MnFeGa2F10 in C2/m; r2SCAN (remark: another spin order may be lower); net magnetisation per formula unit: 9.00 Bohr magnetons
Mn3Co2Si3 in P63/mcm; r²SCAN+rVV10; net magnetisation per formula unit: 10.30 Bohr magnetons
ZnC2O4 in C2/m; r2SCAN; net magnetisation per formula unit: 0.00 Bohr magnetons
Fe2O3 in Cmce; r²SCAN+U; net magnetisation per formula unit: 0.00 Bohr magnetons
VTe4 in P4/mcc; r²SCAN+rVV10; net magnetisation per formula unit: 0.00 Bohr magnetons
orthorhombic InS in Pnnm; HSEsol; net magnetisation per formula unit: 0.00 Bohr magnetons
VSe2 in P-3m1; LDA (remark: doubtful); net magnetisation per formula unit: 0.00 Bohr magnetons
TiVO4 in I-4m2; RPBE; net magnetisation per formula unit: 1.00 Bohr magnetons
CsCl-type TmMg; r2SCAN (remark: 4f moments left out); net magnetisation per formula unit: 0.00 Bohr magnetons
CaCd2O3 in P-3m1; r2SCAN; net magnetisation per formula unit: 0.00 Bohr magnetons
SrCu2Ga in R-3m; PBEsol; net magnetisation per formula unit: 0.00 Bohr magnetons
CoHf29N40 in C2/m; r2SCAN; net magnetisation per formula unit: 0.00 Bohr magnetons